DFT results

With r2SCAN, we obtain for cubic double perovskite Ba₂MgOsO₆ a volume of the conventional unit cell (40 atoms) of 526.8 Å³.
With PET-OMAD-S (machine-learned potential), we obtain for tetragonal Zr₄CN in I4̄m2, No. 119 a unit cell volume (Z = 2) of 198.5 Å³ and a volume per atom of 16.54 Å³.